First-principles data

When dinickel germanide (Ni2Ge) [P-3m1, trigonal] is calculated with DFT-HSE06, the computed band gap is 0.00 eV.